Calculated properties

Task: estimate the r2SCAN + SOC result for SrCu₂SiSe₄ in I222 (remark: The undoped crystal's own electrons and holes change the coefficient by 10 μV/K or more up to 10¹⁸ per cm³ at 900 K, and the second set's often at heavier doping and lower temperature too. Those values hang on the gap, and on giving electrons and holes the same relaxation time. r2SCAN usually makes a gap too narrow. HSE06 gives these bands a gap of 1.31 eV).
Answer: Seebeck tensor component Saa at room temperature without doping -327 μV K⁻¹, Seebeck tensor component Saa at 600 K without doping -181 μV K⁻¹, Seebeck tensor component Saa at 900 K without doping -138 μV K⁻¹, intrinsic Seebeck coefficient along the b axis at room temperature 357 μV K⁻¹, intrinsic Seebeck coefficient along the b axis at 600 K 199 μV K⁻¹ and intrinsic Seebeck coefficient along the b axis at 900 K 142 μV K⁻¹

Task: estimate the r2SCAN meta-GGA result for ScNiPdPt in Pmmm.
Answer: logarithmic volume derivative of the magnetic moment 0.96 and bulk modulus 177 GPa

Q: What does r2SCAN meta-GGA give for YAg₃Al in P2₁/m?
A: The cell volume per atom is 19.6 Å³/atom.

Task: estimate the r2SCAN meta-GGA result for SrIn₂O₄ (strontium indate) in Cmcm.
Answer: max. Γ phonon freq. (computed cell) 626.2 cm^-1